crystal & symmetry & case & theory & result \\
\hline
Pb$_3$MgS$_4$ & P4/mmm & - & DFT-HSE06 & cell parameter a 4.136 Å; c-axis lattice parameter 11.58 Å; density 6.490 g/cm3; average nearest-neighbor distance ⟨d$_{NN}$⟩ 2.728 Å; minimum first-shell coordination distance d$_{min}$ of Mg 2.574 Å; longest Mg bond length in the first coordination shell 2.925 Å \\
cadmium germanium nitride & Pna2$_1$ & temperature: 300 & DFT-r2SCAN & highest principal lattice thermal conductivity (LTC) at 300 K from an r2SCAN phonon BTE calculation 27.41 W/(m K); average lattice thermal conductivity κ$_L$ at 300 K without isotope scattering (Boltzmann transport equation, r2SCAN) 26.97 W/(m K); four-phonon scattering fraction for heat-carrying modes at 300 K from the Boltzmann transport equation with r2SCAN 3.9 %; phonon mean free path at 50% cumulative lattice thermal conductivity at 300 K (BTE, r2SCAN) 502.8 nm; κ$_{lat}$ along the a axis at 300 K from the phonon Boltzmann equation in r2SCAN 23.47 W/(m K); phonon thermal conductivity along b at 300 K from r²SCAN Boltzmann transport calculations 27.41 W/(m K) \\
Zr$_4$SiC$_2$Sb & P$\bar{6}$m2 & - & DFT-r2SCAN & antimony 5s band centre (filled states only, Fermi level at zero) -10.07 eV; electron occupation of the 5p subshell per antimony atom 3.5; antimony 5p band centre (filled states only, Fermi level at zero) -3.62 eV \\
cubic perovskite cesium strontium fluoride(210) & - & terminated by half a layer of CsF, with SrF$_2$ beneath & DFT-r2SCAN & surface relaxation Δz of the outer Cs atoms (relative to the slab center, outward positive) -0.36 Å; surface relaxation Δz of the outer F atoms (relative to the slab center, outward positive) -0.46 Å \\
La$_2$FeAgC & P4/mmm & - & DFT-r2SCAN & imaginary part of the interband dielectric function at 0.5 eV 54; imaginary part of the interband dielectric function at 0.75 eV 36; imaginary part of the interband dielectric function at 1 eV 23; imaginary part of the interband dielectric function at 1.25 eV 17; imaginary part of the interband dielectric function at 1.5 eV 16; imaginary part of the interband dielectric function at 2 eV 16 \\
NbMnRuSn & F$\bar{4}$3m & 119Sn Mössbauer spectrum & DFT-r2SCAN & Sn isomer shift δ (vs. CaSnO$_3$ or SnO$_2$) 1.21 mm/s; Mössbauer quadrupole splitting of tin 0.01 mm/s; EFG V$_{zz}$ (Sn) -0.16 ×10²¹ V/m²; asymmetry parameter η of the Sn EFG tensor 0.00 \\
SrAgZnF$_6$ & C2/c & - & DFT-r2SCAN & site-averaged Ag spin moment (incl. induced contributions) 1 Bohr magnetons \\
RbTl$_2$MgF$_5$ & Immm & - & DFT-r2SCAN & EFG V$_{zz}$ (Rb) 4.48 ×10²¹ V/m²; asymmetry parameter η of the Rb EFG tensor 0.13; magnitude of the Rb quadrupole coupling constant 14.4 MHz; highest Rb NQR frequency 7.24 MHz; EFG V$_{zz}$ (Tl) 5.63 ×10²¹ V/m²; asymmetry parameter η of the Tl EFG tensor 0.86 \\
BaMnAs$_2$O$_8$ & C2/m & - & DFT-HSE06 & mean atomic volume 14 A^3/atom \\
Ca$_6$Ir$_5$Al$_7$ & P6$_3$/mcm & - & DFT-r2SCAN & D(E$_F$) 0.73 per eV per atom \\
Sc4In2CN & P-3m1 & - & DFT-r2SCAN & average net Bader charge per Sc atom 1.62 e; average net Bader charge per In atom -1.11 e; average net Bader charge per C atom -2.22 e; average net Bader charge per N atom -2.04 e \\
Rb$_2$LiNbS$_4$ & Fddd & - & r2SCAN+rVV10 & G 9 GPa; elastic modulus 23 GPa \\